Simulation summary

monoclinic SrRhZn11 [C2/m, no. 12] / DFT-r2SCAN / C11: 143 GPa / C12: 55.1 GPa / C13: 56.4 GPa / C22: 133 GPa / C23: 63.4 GPa / C33: 122 GPa
orthorhombic Ca2Co3Rh2B4 [Fmmm, no. 69] / DFT-r2SCAN / C11: 350 GPa / C12: 77.4 GPa / C13: 89.2 GPa / C22: 250 GPa / C23: 117 GPa / C33: 366 GPa
monoclinic Sn2PO4 [C2, no. 5] / r²SCAN+rVV10 (remark: elastically unstable) / C11: 68.9 GPa / C12: 10.8 GPa / C13: 13.7 GPa / C22: 55.0 GPa / C23: -1.7 GPa / C33: 49.3 GPa
monoclinic Ba8Rh2O [C2/m, no. 12] / r²SCAN+rVV10 / C11: 30.8 GPa / C12: 14.9 GPa / C13: 4.7 GPa / C22: 28.4 GPa / C23: 7.7 GPa / C33: 23.4 GPa
Mn2F7 [P-1] / r²SCAN+U+rVV10 / C11: 60.2 GPa / C12: 15.9 GPa / C13: 22.5 GPa / C22: 26.1 GPa / C23: 11.5 GPa / C33: 40.6 GPa
monoclinic CuGaMo2O8 [C2/c, no. 15] / DFT-r2SCAN / C46: -3.4 GPa
orthorhombic In2SnGeP4 [Fmm2, no. 42] / DFT-r2SCAN / C11: 103 GPa / C12: 26.3 GPa / C13: 34.2 GPa / C22: 175 GPa / C23: 50.4 GPa / C33: 57.2 GPa
In2S3 [Fddd] / DFT-r2SCAN / C11: 94.3 GPa / C12: 31.3 GPa / C13: 27.5 GPa / C22: 95.6 GPa / C23: 28.0 GPa / C33: 99.2 GPa
triclinic WTeCl9 [P-1, no. 2] / r²SCAN+U+rVV10 / C45: -1.1 GPa / C46: 0.2 GPa / C56: -0.2 GPa
hexagonal Hf3Zr3RhBi2 [P-62m, no. 189] / DFT-r2SCAN / C11: 200 GPa / C12: 91.1 GPa / C13: 77.7 GPa / C33: 182 GPa / C44: 80.0 GPa
monoclinic Y2AuSn [P21/m, no. 11] / DFT-r2SCAN / C44: 57.5 GPa / C55: 26.0 GPa / C66: 49.8 GPa / C15: 7.7 GPa / C25: -6.0 GPa / C35: 4.3 GPa
orthorhombic ZrNiH [Cmcm, no. 63] / DFT-r2SCAN / C11: 226 GPa / C12: 84.4 GPa / C13: 154 GPa / C22: 188 GPa / C23: 145 GPa / C33: 218 GPa
InS [P63/mmc] / r²SCAN+rVV10 / C11: 83.0 GPa / C12: 30.6 GPa / C13: 13.2 GPa / C33: 31.1 GPa / C44: 11.0 GPa
monoclinic V3WMo3 [P21/m, no. 11] / DFT-r2SCAN / C44: 67.5 GPa / C55: 77.2 GPa / C66: 128 GPa / C15: -13.4 GPa / C25: -15.0 GPa / C35: 26.7 GPa
CaLaCuTeS2 [Cmcm] / r²SCAN+rVV10 / C11: 121 GPa / C12: 28.6 GPa / C13: 11.7 GPa / C22: 57.2 GPa / C23: 27.2 GPa / C33: 84.9 GPa
monoclinic La7Pd17P12 [C2/m, no. 12] / DFT-r2SCAN / C46: 3.8 GPa
triclinic C10H12FeN6O2PdS4 [P-1, no. 2] / r²SCAN+rVV10 / C45: -3.6 GPa / C46: -3.1 GPa / C56: 2.6 GPa
Sc6Ge2Te3S [C2/m] / DFT-r2SCAN / C11: 165 GPa / C12: 29.4 GPa / C13: 34.8 GPa / C22: 139 GPa / C23: 59.0 GPa / C33: 134 GPa
orthorhombic U2Fe3Si5 [Ibam, no. 72] / DFT-r2SCAN / C11: 257 GPa / C12: 87.0 GPa / C13: 78.7 GPa / C22: 233 GPa / C23: 56.7 GPa / C33: 226 GPa
monoclinic C6H18I6N2Pb [P21/c, no. 14] / r²SCAN+rVV10 / C44: 6.9 GPa / C55: 6.2 GPa / C66: 5.9 GPa / C15: 3.3 GPa / C25: 0.6 GPa / C35: 0.4 GPa
YPd3Zn9 [C2/m] / DFT-r2SCAN / C11: 184 GPa / C12: 77.3 GPa / C13: 75.9 GPa / C22: 157 GPa / C23: 106 GPa / C33: 152 GPa
orthorhombic Ir2S3 [Pbcn, no. 60] / DFT-r2SCAN / C11: 348 GPa / C12: 104 GPa / C13: 96.9 GPa / C22: 335 GPa / C23: 151 GPa / C33: 330 GPa
FePd5Pt6 [Cmmm] / DFT-r2SCAN / C44: 93.3 GPa / C55: 95.1 GPa / C66: 113 GPa
orthorhombic RhSbS [Pca21, no. 29] / DFT-r2SCAN / C11: 270 GPa / C12: 60.9 GPa / C13: 62.3 GPa / C22: 279 GPa / C23: 60.4 GPa / C33: 270 GPa